Simulation summary

Q: What does vdW-DF-cx give for AuHfHgLi3 (P3m1) (remark: doubtful: it includes the strain energy of another functional's geometry)?
A: The energy of mixing from HfAu4Hg and HfLi4Hg in the C2/m structure is -242.5 meV/atom.